DFT results

compound, space group, system, functional, electronic specific-heat coefficient γ [mJ/(mol K²)]
BaV5O8, P4/m, -, PBEsol+DMFT, 19.54
TiNbB4, Pmmm, superlattice with a 1 + 1 repeat, PBEsol+DMFT, 3.906